With DFT-PBEsol, we obtain for Zr8HfTiGa2 (I4/mmm, no. 139) a unit cell volume (24 atoms) of 491.2 Å³. With PET-OMat-S+D3(BJ) (machine-learned potential), we obtain for tungstenite (WS2) (P6_3/mmc, no. 194) a unit cell volume (Z = 2) of 105.8 Å³ and a volume per atom of 17.63 Å³. With HISS, we obtain for Zn3PtSn8 (Pm-3m, no. 221) a unit cell volume of 290.5 Å³, a number of atoms in the cell of 12 and a volume per atom of 24.21 Å³. Calculations on TiP2 (C2/m) with DFT-PBEsol yield a unit cell volume (Z = 4) of 180.1 Å³. Calculations on Y2PtZrO6 (C2/m, no. 12) with DFT-r2SCAN yield a unit cell volume (Z = 2) of 270.0 Å³. With DFT-PBE, we obtain for TmBi2O4I (P4/mmm, no. 123) a unit cell volume of 149.4 Å³ and a number of atoms in the cell of 8. Calculations on Co2Pd5GaS2 (I4/mmm, no. 139) with DFT-r2SCAN yield a unit cell volume of 282.6 Å³ and a number of atoms in the cell of 20. Calculations on Mg2Nb2O7 (C2/m, no. 12) with MS1 yield a unit cell volume (Z = 2) of 298.2 Å³. With DFT-PBEsol, we obtain for MgPtGa (P6_3/mmc, no. 194) a unit cell volume (6 atoms) of 95.89 Å³ and a volume per atom of 15.98 Å³. With DFT-r2SCAN, we obtain for Ge4S7O (P1, no. 1) a unit cell volume (12 atoms) of 278.1 Å³ and a volume per atom of 23.17 Å³. Calculations on Zn3N2 (I4/mmm) with DFT-PBEsol yield a unit cell volume of 115.2 Å³ and a number of formula units Z of 2. With DFT-PBEsol, we obtain for Sn2C9Si5 (R3m, no. 160) a unit cell volume (hexagonal axes, Z = 3) of 543.9 Å³ and a volume per atom of 11.33 Å³. With DFT (LDA), we obtain for MgTiRhGa (F-43m, no. 216) a unit cell volume (Z = 4) of 230.2 Å³. With r²SCAN+D3(BJ), we obtain for Al3GaS4F4 (P3m1, no. 156) a unit cell volume of 227.7 Å³ and a number of formula units Z of 1. With DFT-r2SCAN, we obtain for skutterudite LaOs4P12 a unit cell volume of 533.5 Å³ and a number of formula units Z of 2. Calculations on LiHg3 (P6_3/mmc, no. 194) with DFT-r2SCAN yield a unit cell volume of 171.8 Å³ and a number of atoms in the cell of 8. With DFT-r2SCAN, we obtain for TiNiSi (P4/nmm, no. 129) a unit cell volume of 79.29 Å³, a number of atoms in the cell of 6 and a volume per atom of 13.22 Å³. With r²SCAN+rVV10, we obtain for Ba2Zn2Sb3 (C2/m, no. 12) a unit cell volume of 875.8 Å³, a number of atoms in the cell of 28 and a volume per atom of 31.28 Å³. With DFT-PBEsol, we obtain for Ba2BiTaSe6 (Fm-3m, no. 225) a unit cell volume of 1191 Å³ and a number of atoms in the cell of 40. With PET-MAD-S 1.6 (machine-learned potential), we obtain for Sc5Ru4In (P4/mmm, no. 123) a unit cell volume of 175.1 Å³ and a number of formula units Z of 1. Calculations on Sn4Se5S3 (Cm, no. 8) with PBE+D3(BJ) yield a unit cell volume of 587.3 Å³ and a number of formula units Z of 2. Calculations on Nb6WPd (I4/mmm, no. 139) with AM05 yield a unit cell volume (Z = 2) of 271.1 Å³. With WC, we obtain for AgHBr2 (I4/mcm, no. 140) a unit cell volume of 314.0 Å³ and a number of formula units Z of 4. Calculations on Ti3Pd3GeSi2 (Imm2, no. 44) with DFT-r2SCAN yield a unit cell volume of 303.6 Å³ and a number of formula units Z of 2. With DFT-r2SCAN, we obtain for Co2Al5 (P63/mmc) a unit cell volume of 377.4 Å³ and a number of formula units Z of 4. Calculations on Pb3ZnSe2Te2 (R3m, no. 160) with DFT-PBEsol yield a unit cell volume (hexagonal axes) of 677.3 Å³ and a number of atoms in the cell of 24. Calculations on Zn2SSe (R3m) with DFT (LDA) yield a unit cell volume (hexagonal axes) of 242.7 Å³ and a number of atoms in the cell of 12. With DFT-r2SCAN, we obtain for BaPb2V2O8 (R-3m, no. 166) a unit cell volume (hexagonal axes) of 579.1 Å³, a number of formula units Z of 3 and a volume per atom of 14.85 Å³. Calculations on LiAuF2 (R-3m, no. 166) with DFT-r2SCAN yield a unit cell volume (hexagonal axes, Z = 3) of 142.3 Å³ and a volume per atom of 11.85 Å³. Calculations on LiBiTe2 (Fd-3m, no. 227) with r²SCAN+rVV10 yield a unit cell volume of 1874 Å³, a number of atoms in the cell of 64 and a volume per atom of 29.28 Å³. With r²SCANh, we obtain for Cu8Ge8O7N8S (Cm, no. 8) a unit cell volume (64 atoms) of 861.4 Å³ and a volume per atom of 13.46 Å³. With SevenNet-l3i5 (machine-learned potential), we obtain for NaNCO (R3m, no. 160) a unit cell volume (hexagonal axes, Z = 3) of 177.3 Å³.